Simulation summary

orthorhombic CdPd2Ra2 [Immm, orthorhombic] / r²SCAN / unit cell volume: 300.7 Å³ / number of formula units Z: 2
triclinic GaSe2 [P1, triclinic] / HSE06 / unit cell volume (6 atoms): 162.2 Å³ / volume per atom: 27.03 Å³
monoclinic RuMo5 [C2/m, monoclinic] / r²SCAN / unit cell volume: 185.9 Å³ / number of atoms in the cell: 12
orthorhombic Sn2Cu3Ag3 [Pmm2, orthorhombic] / AM05 / unit cell volume: 130.8 Å³ / number of formula units Z: 1
orthorhombic In4NAs3 [Pmm2, orthorhombic] / BEEF-vdW / unit cell volume: 208.9 Å³ / number of atoms in the cell: 8
trigonal Y3SbS2 [P-3m1, trigonal] / r²SCAN / unit cell volume (6 atoms): 142.9 Å³
hexagonal Bi3CuZr5 [P6_3/mcm, hexagonal] / r²SCAN+rVV10 / unit cell volume: 389.7 Å³ / number of atoms in the cell: 18 / volume per atom: 21.65 Å³
NaCl-type rubidium bromide / PET-OMat-S (machine-learned potential) / unit cell volume: 346.2 Å³ / number of formula units Z: 4
H2CuSiO4 [Pm] / MACE-MPA-0 (machine-learned potential) / unit cell volume (Z = 1): 63.64 Å³
ZrNbO4 [P21/m] / PBEsol / unit cell volume: 128.6 Å³ / number of formula units Z: 2
hexagonal InScO3 [P6_3/mmc, hexagonal] / r²SCAN / unit cell volume (10 atoms): 128.0 Å³
orthorhombic ZnSr2PAs [Cmc2_1, orthorhombic] / PET-OMat-S (machine-learned potential) / unit cell volume: 534.4 Å³ / number of formula units Z: 4 / volume per atom: 26.72 Å³
ScOs2 [P63/mmc] / PET-OMat-S (machine-learned potential) / unit cell volume (12 atoms): 202.1 Å³
monoclinic GaIn3As2Sb2 [C2/m, monoclinic] / PET-MAD-S 1.6 (machine-learned potential) / unit cell volume: 391.3 Å³ / number of formula units Z: 2
hexagonal scandium monosulfide [P6_3/mmc, hexagonal] / OFR2 / unit cell volume: 70.64 Å³ / number of atoms in the cell: 4
hexagonal GaPdMg [P-6m2, hexagonal] / PBEsol / unit cell volume (3 atoms): 48.48 Å³
tetragonal Zn2Cu4VSc [P4/mmm, tetragonal] / r²SCAN / unit cell volume: 107.8 Å³ / number of atoms in the cell: 8
monoclinic Re3Ru [P2_1/m, monoclinic] / PBEsol / unit cell volume (Z = 2): 114.4 Å³
ZnSiP2 [Ama2] / revPBE / unit cell volume: 644.7 Å³ / number of formula units Z: 8
tetragonal ZrNi2Si2 [I4/mmm, tetragonal] / r²SCAN / unit cell volume (10 atoms): 135.6 Å³ / volume per atom: 13.56 Å³
tetragonal HfSc4N4 [I4/m, tetragonal] / r²SCAN / unit cell volume: 230.6 Å³ / number of formula units Z: 2
rhombohedral Au3Li2KP2 [R-3m, rhombohedral] / SevenNet-0+D3(BJ) (machine-learned potential) / unit cell volume (hexagonal axes, 24 atoms): 485.2 Å³ / volume per atom: 20.22 Å³
tetragonal Ta5Zr2 [I4/mmm, tetragonal] / GAM / unit cell volume (Z = 2): 277.1 Å³
hexagonal Hg3Ta [P-6m2, hexagonal] / PET-OMat-S (machine-learned potential) / unit cell volume (4 atoms): 85.92 Å³